Simulation summary

[DFT-LDA] Mg3Mn2FePt6 [No. 65] (remark: not the ground state): density of states within about 0.4 eV of the Fermi level = 0.573 states/eV per atom, spin polarisation near the Fermi level = -38.55 %, largest spin moment on one atom = 3.795 μB
[HSE] AgCuTiSe3 [No. 11]: calculated least direct gap = 0.76 eV, calculated band gap with spin-orbit coupling = 0.72 eV, calculated least direct gap with spin-orbit coupling = 0.75 eV
[r²SCAN] Nb2GaSb3 [P-4m2]: field gradient Vzz (Nb) = -7.59 ×10²¹ V/m², field gradient's asymmetry (Nb) = 0.59, quadrupole coupling size (Nb) = 58.7 MHz, highest NQR line (Nb) = 9.50 MHz, field gradient Vzz (Ga) = -9.60 ×10²¹ V/m², field gradient's asymmetry (Ga) = 0.00
[r2SCAN shifted to the HSE06 gap] MgInAlO4 [P4122]: refractive index at long wavelengths = 1.82, electronic permittivity = 3.30, refractive index at 589 nm = 1.85, birefringence at long wavelengths = 0.002, birefringence at 589 nm = 0.001, Abbe number = 34